DFT results

When indium bismuthide [P4/nmm] is calculated with r2SCAN+rVV10, the layer exfoliation energy is 33.1 meV/Å², the exfoliation energy per atom is 196 meV per atom, the exfoliation energy E_exf with the layer frozen at its bulk geometry is 40.5 meV/Å², the monolayer density of states at the Fermi level is 0.36 per eV per atom and the monolayer WF is 4.22 eV.
We ran PET-OMAD-S (machine-learned potential) on Cd3InPt4 [I4/mmm] and found that its lowest optical phonon frequency at Γ (imaginary shown as negative) is 68.40 cm⁻¹.
We ran PBEsol+DMFT on FePd5V2 [P-4m2] (keeping the V2FeCu5 lattice) and found that its max. long-lived d moment (PM state) is 0.563 μ_B, its maximum instantaneous local moment of a d shell is 1.934 μ_B and its QP mass enhancement is 1.379.
We ran r2SCAN on AgF6NaSi [P312] and found that its in-plane (ab) electron effective mass is 0.62 m_0 and its effective electron mass in the c direction is 0.76 m_0.
We ran PBEsol on BeCd3STe3 [R3m] and found that its lowest optical phonon frequency at Γ (imaginary shown as negative) is 24.70 cm⁻¹.
When Pb4RaSe5 [Immm] is calculated with r2SCAN+rVV10, the energy spacing of the two uppermost valence bands is 0.38 eV.
When B2 MgY [Pm-3m] is calculated with r2SCAN, the plasma energy is 4.20 eV, the Fermi-surface rms average of v_F is 3.99 ×10⁵ m/s and the product of resistivity and mean free path is 11.9 ×10⁻¹⁶ Ω m².
We ran PBEsol on CdLi2SiTe4 [I-42m] and found that its single-crystal elastic constant C33 is 35.06 GPa, its single-crystal elastic constant C44 is 9.32 GPa, its Poisson's ratio (Voigt–Reuss–Hill average) is 0.344, its longitudinal sound velocity v_l (polycrystalline) is 3.053 km s⁻¹, its isotropic aggregate V_S is 1.488 km s⁻¹ and its Θ_D (elastic) is 160.7 K.
We ran r2SCAN+U on CuF6GaNi [P-31c] (temperature: 300 K) and found that its κ_lat (a axis) is 2.5 W/(m·K), its κ_ph ∥ b is 2.5 W/(m·K) and its lattice part of the thermal conductivity along c is 1.1 W/(m·K).
We ran r2SCAN on Bi2O8Pb3 [C2/m] and found that its theoretical minimum vertical gap between the valence and conduction bands is 1.78 eV and its theoretical band gap including spin-orbit coupling is 1.59 eV.
When GaIr2Ni [P4/mmm] is calculated with r2SCAN, the average imaginary part of the interband relative permittivity (800–2500 nm) is 44.
We ran HSE06 on interstitial H in Sn2TeS3 [C2/m] and found that its (+/0) donor level above the valence band is 1.03 eV and its (+/0) donor level below the conduction band is 0.03 eV.
When a (10-10) slab of CuScSi [P-62m] (top layer Sc, then Si) is calculated with r2SCAN, the work function φ is 3.12 eV.
When a (10-11) slab of ilmenite-type cadmium metagermanate (top layer O, then Ge, from the bulk band edges) is calculated with r2SCAN, the surface IP is 8.13 eV.
We ran r2SCAN with HSE06 band edges on a substitutional Ho impurity at the Pr site in NaO8PrSe2 [P-1] (μ_i fixed by the host's decomposition phases) and found that its defect formation energy ΔH_D,q (q = 0, E_F = E_V) is 0.48 eV and its defect formation energy ΔH_D,q (q = -2, E_F = E_V) is 8.74 eV.
When K2O12TeW3 [P2_1/c] is calculated with r2SCAN, the distance to the convex hull is 0.0 meV per atom, the atomization energy per atom is 5.61 eV/atom, the density ρ is 5.79 g cm⁻³ and the formation energy with SOC is -2.151 eV/atom.